At the r²SCAN+rVV10 level, CsHgBi in P-6m2 shows a magnetic moment of 0.00 μB per atom. According to r²SCAN+rVV10, Ba2TaO3N in Immm has a magnetic moment of 0.00 μB per atom. According to r²SCAN, BaNi2Ge in Pmmn has a magnetic moment of 0.08 μB per atom. At the r²SCAN+U+rVV10 level, monoclinic Fe(OH)3·H2O in Cc, monoclinic shows a magnetic moment of 0.00 μB per atom. At the r²SCAN level, FeNb3N3 in Pmma shows a magnetic moment of 0.00 μB per atom. According to r²SCAN, Sc2Al2SiC3O2 in P3m1 has a magnetic moment of 0.00 μB per atom. At the r²SCAN+rVV10 level, hexagonal K5CuAs2 in P63/mmc, hexagonal shows a magnetic moment of 0.00 μB per atom. At the r²SCAN level, rhombohedral Na4BeAs2 in R-3m, rhombohedral shows a magnetic moment of 0.00 μB per atom.